{"compound": "VNiAs2", "space_group": "Pnma", "method": "r²SCAN", "plasma frequency [eV]": 2.64, "rms Fermi velocity [×10⁵ m/s]": 3.01, "resistivity times mean free path [×10⁻¹⁶ Ω m²]": 23.0, "lowest plasma frequency [eV]": 2.18, "highest plasma frequency [eV]": 3.06, "resistivity times mean free path along best axis [×10⁻¹⁶ Ω m²]": 18.0}
{"compound": "orthorhombic BaMgO2", "space_group": "No. 63", "system": "barium vacancy defect", "method": "r²SCAN with HSE06 band edges", "remark": "further charges may be stable", "transition level above valence band (-1/-2) [eV]": 1.22, "transition level below conduction band (-1/-2) [eV]": 3.47}
{"compound": "Al2B5", "space_group": "C2/m", "method": "r²SCAN with the coupling to phonons", "Sommerfeld coefficient γ in r2SCAN, with any correction for spin-orbit coupling [mJ/(mol K²)]": 3.22}
{"compound": "rhombohedral Hf8C4N", "space_group": "No. 166", "method": "r²SCAN", "unscreened plasma energy of free electrons [eV]": 2.62, "least unscreened plasma energy over polarisations [eV]": 2.32, "lowest plasmon [eV]": 20.54, "sunlight absorbed by an opaque piece [%]": 49, "daylight through a 10 nm film [%]": 30, "width of hyperbolic range [eV]": 0.00}
{"compound": "monoclinic RhSeF", "space_group": "No. 12", "method": "r²SCAN+rVV10", "gap slope with pressure [meV/GPa]": -6.0, "calculated gap slope with log volume [eV]": 0.21, "calculated least direct gap slope with log volume [eV]": 0.34, "hydrostatic bulk modulus [GPa]": 35.7}
{"compound": "orthorhombic SrCu2GeS4", "space_group": "No. 31", "observed": "SrCu2GeS4 (trigonal): density = 4.12 g/cm³ (calculated from X-ray cell)", "method": "r²SCAN", "remark": "elastically unstable", "density [g/cm³]": 4.06}
{"compound": "monoclinic VMoSb4", "space_group": "No. 8", "system": "antimony-site bismuth (next to 2 Mo, 3 Sb and 1 V), 1 out of 24", "method": "LDA", "density of states within about 0.4 eV of the Fermi level [states/eV per atom]": 0.563}
{"compound": "P63/mmc Sr(0001) on P-3m1 Nd2O3(0001)", "method": "r²SCAN+rVV10", "remark": "this method failed a lab check: work of separation", "work of separation [J/m²]": 0.72}
{"compound": "orthorhombic Cu2HgSiSe2S2", "space_group": "No. 42", "system": "sulfur-site fluorine", "method": "HSE", "transition level above valence band (+1/-1) [eV]": 1.19, "transition level below conduction band (+1/-1) [eV]": 0.13}
{"compound": "trigonal SrSiTeO6", "space_group": "No. 149", "system": "valence-band holes", "method": "r²SCAN + spin-orbit coupling", "remark": "The holes are so heavy that they may hop rather than move in bands, which the calculation assumes", "Seebeck coefficient at 900 K (doping 1e+18 per cm³) [μV/K]": 913, "Seebeck coefficient at 900 K (doping 1e+19 per cm³) [μV/K]": 715, "Seebeck coefficient at 900 K (doping 1e+20 per cm³) [μV/K]": 517, "Seebeck coefficient at 900 K (doping 1e+21 per cm³) [μV/K]": 318}
{"compound": "monoclinic BaPd2S4", "space_group": "No. 11", "method": "HSE06 + spin-orbit coupling", "undoped carriers of each sign (900 K) [per cm³]": 3.9e+15}
{"compound": "tetragonal Fr2PbF4", "space_group": "No. 139", "method": "r²SCAN", "electrons per atom (filled shells, Pb 6s)": 1.9, "band centre from the valence band top (filled shells, Pb 6s) [eV]": -5.40, "electrons per atom (filled shells, Pb 6p)": 0.7, "band centre from the valence band top (filled shells, Pb 6p) [eV]": -4.40, "electrons per atom (filled shells, F 2p)": 5.7, "band centre from the valence band top (filled shells, F 2p) [eV]": -3.23}
{"compound": "triclinic MgIn6WO12", "space_group": "No. 2", "method": "r²SCAN+U", "distance to the next valence band of its spin [eV]": 0.06}
{"compound": "orthorhombic Ba2IrAuIn4", "space_group": "No. 38", "method": "PET-OMat-S (machine-learned potential)", "volume [Å³/atom]": 28.2}
{"compound": "rhombohedral Sr3YAl8", "space_group": "No. 160", "method": "r²SCAN", "interband ε2 (0.5 eV)": 95, "interband ε2 (0.75 eV)": 46, "interband ε2 (1 eV)": 27, "interband ε2 (1.25 eV)": 21, "interband ε2 (1.5 eV)": 24, "interband ε2 (2 eV)": 19}
{"compound": "orthorhombic Sn3GeO8", "space_group": "No. 71", "method": "r²SCAN", "Frohlich mass (hole) [m_e]": 1.5, "Frohlich mass (electron) [m_e]": 0.23}
{"compound": "monoclinic Sr3Co2NbO9", "space_group": "No. 5", "method": "r²SCAN+U and HSE06", "remark": "signs depend on the cell's orientation", "piezoelectric stress coefficient (e34) [C/m²]": 2.56, "piezoelectric stress coefficient (e36) [C/m²]": 2.61}
{"compound": "half-Heusler ThRhSb", "method": "HSE", "energy of formation [eV/atom]": -1.35}
{"compound": "monoclinic AlV3O9", "space_group": "No. 15", "method": "r²SCAN", "bulk modulus [GPa]": 50}
{"compound": "P2/c MgWO4(010) on Pnma GeSe(100)", "method": "r²SCAN+rVV10", "work of separation [J/m²]": 0.364, "shortest distance across [Å]": 2.93, "interface dipole [eV]": -0.0202}
{"compound": "rhombohedral BaB2O4", "space_group": "No. 161", "method": "r²SCAN", "remark": "signs depend on the cell's orientation", "second-harmonic coefficient (d22) [pm/V]": -2.46, "second-harmonic coefficient (d33) [pm/V]": -0.07, "second-harmonic coefficient (d31) [pm/V]": 0.04}
{"compound": "hexagonal KF(10-11) surface", "space_group": "No. 194", "method": "r²SCAN", "surface energy [J/m2]": 0.38}
{"compound": "trigonal BaInSb", "space_group": "No. 156", "method": "PET-MAD-S 1.6 (machine-learned potential)", "remark": "without LO-TO splitting", "top optical phonon [cm-1]": 134}
{"compound": "RaPuO4", "space_group": "Pbcm", "method": "r²SCAN+U", "sizes of spin moments (with spin-orbit coupling, Pu) [μB]": 1.73, "net spin moment (with spin-orbit coupling) [μB per formula unit]": 1.89}
{"compound": "Lu4Hf3O12", "space_group": "P-1", "method": "r²SCAN", "highest mode slope [cm-1/GPa]": 4.0, "highest mode Gruneisen parameter": 0.97, "least Gruneisen parameter of modes from 50 cm-1": -0.2, "bulk modulus [GPa]": 180}
{"compound": "monoclinic CdZn3Sb8", "space_group": "No. 4", "system": "temperature: 600, bands: hse06, doping: 19", "method": "Boltzmann transport at a constant relaxation time (r²SCAN's bands fitted to HSE06's, with spin-orbit coupling)", "Seebeck coefficient with 10¹⁹ holes per cm³ at 600 K from the bands alone [μV/K]": 340, "conductivity mass with 10¹⁹ holes per cm³ at 600 K [mₑ]": 0.83, "complexity factor with 10¹⁹ holes per cm³ at 600 K": 0.8, "peak power factor with holes at 600 K for 10 fs [μW/(cm K²)]": 8.0, "peak power factor with holes at 600 K for 10 fs along the best axis [μW/(cm K²)]": 12.3, "ratio of the best axis's peak power factor with holes at 600 K to the worst axis's at that doping": 5.8}
{"compound": "tetragonal Sc6AlGaO", "space_group": "No. 129", "method": "r²SCAN", "energy of formation [eV/atom]": -1.02}
{"compound": "tetragonal LaNiPdAs2", "space_group": "No. 119", "system": "ε_biax = +1.5% in the (110) plane, all other strains zero", "method": "MACE-MPA-0 (machine-learned potential)", "lowest optical phonon at the zone centre (negative if imaginary) [cm⁻¹]": -39.73}
{"compound": "Zn3BeO4", "space_group": "I-42m", "method": "r²SCAN", "remark": "signs depend on the cell's orientation", "Pockels coefficient (r63) [pm/V]": -2.02, "Pockels coefficient (r41) [pm/V]": -1.92}
{"compound": "tetragonal Cu4Au4Ga", "space_group": "No. 139", "method": "r²SCAN", "field gradient Vzz (Cu) [×10²¹ V/m²]": 0.10, "quadrupole coupling size (Cu) [MHz]": 0.513, "highest NQR line (Cu) [MHz]": 0.260, "field gradient Vzz (Ga) [×10²¹ V/m²]": -0.79, "field gradient's asymmetry (Ga)": 0.00}
{"compound": "amorphous Ge39Sb16Te45", "method": "r²SCAN+rVV10", "remark": "a learned potential made the glass", "density [g/cm³]": 5.597, "Young's modulus [GPa]": 27.966, "mean coordination": 3.037, "mean bond length [Å]": 2.725, "formation energy [eV/atom]": 0.068}
{"compound": "HfZrTiO6", "space_group": "P3m1", "method": "HSE06+D3(BJ)", "remark": "doubtful", "mean electron mass [m_e]": 2.46}